Simulation summary

With r2SCAN+U, we obtain for monoclinic Ca3 Ni2 O14 Si4 [C2/c, #15] a stiffness matrix element C11 of 159 GPa, a stiffness matrix element C12 of 66.5 GPa, a stiffness matrix element C13 of 68.1 GPa, a stiffness matrix element C22 of 191 GPa, a stiffness matrix element C23 of 73.2 GPa and a stiffness matrix element C33 of 204 GPa.
Calculations on Sc2Pt4GaSn [Amm2] with r2SCAN meta-GGA yield a stiffness matrix element C11 of 294 GPa, a stiffness matrix element C12 of 113 GPa, a stiffness matrix element C13 of 132 GPa, a stiffness matrix element C22 of 173 GPa, a stiffness matrix element C23 of 124 GPa and a stiffness matrix element C33 of 169 GPa.
Calculations on tetragonal Co1 Ti1 Y1 [P4/nmm, #129] with r2SCAN meta-GGA yield a stiffness matrix element C11 of 121 GPa, a stiffness matrix element C12 of 107 GPa, a stiffness matrix element C13 of 70.6 GPa, a stiffness matrix element C33 of 110 GPa, a stiffness matrix element C44 of 22.2 GPa and a stiffness matrix element C66 of 29.4 GPa.
Calculations on orthorhombic barium dihydride with r2SCAN meta-GGA yield a stiffness matrix element C11 of 47.4 GPa, a stiffness matrix element C12 of 17.2 GPa, a stiffness matrix element C13 of 16.8 GPa, a stiffness matrix element C22 of 58.8 GPa, a stiffness matrix element C23 of 25.2 GPa and a stiffness matrix element C33 of 58.5 GPa.
Calculations on Sm2CuAs3O [Pnma] with r2SCAN meta-GGA yield a stiffness matrix element C44 of 69.2 GPa, a stiffness matrix element C55 of 38.9 GPa and a stiffness matrix element C66 of 27.8 GPa.
With r2SCAN meta-GGA, we obtain for SrSbAsO6 [P312] a stiffness matrix element C11 of 264 GPa, a stiffness matrix element C12 of 116 GPa, a stiffness matrix element C13 of 55.5 GPa, a stiffness matrix element C33 of 127 GPa, a stiffness matrix element C44 of 44.4 GPa and a stiffness matrix element C15 of 19.1 GPa.
With r2SCAN meta-GGA, we obtain for ZrTiPt [Imma] a stiffness matrix element C11 of 233 GPa, a stiffness matrix element C12 of 88.9 GPa, a stiffness matrix element C13 of 154 GPa, a stiffness matrix element C22 of 362 GPa, a stiffness matrix element C23 of 90.2 GPa and a stiffness matrix element C33 of 280 GPa.
With r2SCAN meta-GGA, we obtain for monoclinic Ag1 Mn2 S4 [P2/m, #10] a stiffness matrix element C44 of 5.5 GPa, a stiffness matrix element C55 of 13.4 GPa, a stiffness matrix element C66 of 40.1 GPa, a stiffness matrix element C15 of -12.4 GPa, a stiffness matrix element C25 of 2.7 GPa and a stiffness matrix element C35 of -11.7 GPa.
Calculations on tetragonal Co6 Ga1 V1 [P4/mmm, #123] with r2SCAN meta-GGA yield a stiffness matrix element C11 of 213 GPa, a stiffness matrix element C12 of 130 GPa, a stiffness matrix element C13 of 116 GPa, a stiffness matrix element C33 of 171 GPa, a stiffness matrix element C44 of 137 GPa and a stiffness matrix element C66 of 146 GPa.
Calculations on tetragonal Al2 Ga1 Zr1 [I4/mmm, #139] with r2SCAN meta-GGA yield a stiffness matrix element C11 of 198 GPa, a stiffness matrix element C12 of 107 GPa, a stiffness matrix element C13 of 42.5 GPa, a stiffness matrix element C33 of 219 GPa, a stiffness matrix element C44 of 92.7 GPa and a stiffness matrix element C66 of 139 GPa.
Calculations on K2Mg[B6O7(OH)6]2·4H2O [P-1] with r2SCAN meta-GGA yield a stiffness matrix element C24 of 4.5 GPa, a stiffness matrix element C25 of -5.1 GPa, a stiffness matrix element C26 of 0.0 GPa, a stiffness matrix element C34 of -0.7 GPa, a stiffness matrix element C35 of -13.0 GPa and a stiffness matrix element C36 of 3.2 GPa.
Calculations on cubic Pt1 S1 Sn1 [P213, #198] with r2SCAN meta-GGA yield a stiffness matrix element C11 of 232 GPa, a stiffness matrix element C12 of 70.1 GPa and a stiffness matrix element C44 of 57.9 GPa.